First-principles data

## amorphous 63.2SiO2·21.8GeO2·8.6Nb2O5·6.3Ga2O3
r²SCAN+rVV10 results
remark: a learned potential made the glass
Cahill-Pohl minimum thermal conductivity at 300 K: 0.84 W/(m K)
Cahill-Pohl minimum thermal conductivity at high temperature: 0.92 W/(m K)
longitudinal speed of sound: 4.66 km/s
transverse speed of sound: 2.74 km/s

## cubic MoUBa2O6 [No. 225]
r²SCAN+U results
field gradient Vzz (Ba): 0.01 ×10²¹ V/m²
field gradient's asymmetry (Ba): 0.00
quadrupole coupling size (Ba): 0.058 MHz
highest NQR line (Ba): 0.029 MHz
field gradient Vzz (Mo): -0.036 ×10²¹ V/m²
field gradient's asymmetry (Mo): 0.00

## Bi2Hg3O6 [R-3c], element: O
the Bethe-Salpeter equation for an X-ray absorption spectrum (on r²SCAN's bands) results
cross-section at the first peak of the O K edge by the Bethe-Salpeter equation: 1.99 Mb

## Y3Si [Pnma], (010) surface, 9.0 Å film
LDA results
remark: doubtful: it includes the strain energy of another functional's geometry
surface energy: 1.3 J/m²

## CsBaF3 [C2/c]
r²SCAN results
energy above hull: 59 meV/atom
cohesive energy: 4.66 eV/atom
density: 4.39 g/cm³

## amorphous Ge11Te89
r²SCAN+rVV10 results
remark: a learned potential made the glass; this method failed its lab check; its conductivities tend to be low
Allen-Feldman thermal conductivity (100 K): 0.131 W/(m K)
Allen-Feldman thermal conductivity (150 K): 0.135 W/(m K)
Allen-Feldman thermal conductivity (200 K): 0.136 W/(m K)
Allen-Feldman thermal conductivity (250 K): 0.137 W/(m K)
Allen-Feldman thermal conductivity (400 K): 0.138 W/(m K)
Allen-Feldman thermal conductivity (500 K): 0.138 W/(m K)

## monoclinic BiSbTe3 [No. 10], (001)-oriented surface, top layer 2 Te, then BiSb, from the bulk band edges
HSE results
surface ionization energy: 5.0 eV

## monoclinic GeSi2As3 [No. 12], at 600 K
r²SCAN+rVV10 results
frequency below which heat is carried (50%): 57 cm-1
frequency below which heat is carried (90%): 117 cm-1

## cubic AlNaCs2Br6 [No. 225]
RS-DDH results
theoretical band gap: 5.0 eV

## monoclinic CrNdOS2 [No. 12], (40-1)-oriented surface
r²SCAN results
remark: perhaps lowered by a distortion
surface energy: 1.6 J/m²

## tetragonal InCuAg [No. 107], -4.5% biaxial strain in the (100) plane
HSE results
density of states within about 0.2 eV of the Fermi level: 0.223 states/eV per atom
mean Fermi velocity: 13.43 10⁵ m/s
energy relative to the unstrained cell: 14.96 meV/atom
mean in-plane stress, positive in tension: -2.474 GPa

## cubic ZnKF3
r²SCAN results
rms displacement along one axis at 298 K (K): 0.118 Å
rms displacement along one axis at 298 K (Zn): 0.077 Å
rms displacement along one axis at 298 K (F): 0.123 Å

## wurtzite AlN [P63mc], Zr on Al's site next to a vacancy of Al
r²SCAN results
transition level above valence band (+2/+1): -0.45 eV
transition level above valence band (+1/0): 0.52 eV
transition level above valence band (0/-1): 1.45 eV
transition level above valence band (-1/-2): 1.93 eV

## monoclinic NiMo3W2 [No. 8]
r²SCAN+rVV10 results
density of states within about 0.2 eV of the Fermi level: 0.775 states/eV per atom

## tetragonal NbRuSr2O6 [No. 87]
r²SCAN results
net magnetic moment: 0.1 μB per atom

## monoclinic Sn2MgAgSe4 [No. 10]
r²SCAN results
states at the Fermi level: 0.18 per eV per atom